## a-Hf₁₈.₁₈N₁₈.₁₈O₄₅.₄₅Si₁₈.₁₈, point defect Cuᵢ, mean across sites
HSE06 results
remark: this method missed its lab check in oxides; a learned potential made the glass; only 3 of 6 sites gave a value
vertical CTL (+1 → +2) vs. VBM: -0.03 eV
+1 → +2 charge transition level below the conduction band bottom, atoms fixed in the relaxed structure of charge state +1: 4.40 eV